First-principles data

* lead metastannate [R-3], at 6 GPa: DFT-HSE06 (remark: doubtful: it includes the strain energy of another functional's geometry) enthalpy relative to the Fd-3m structure -137.3 meV/atom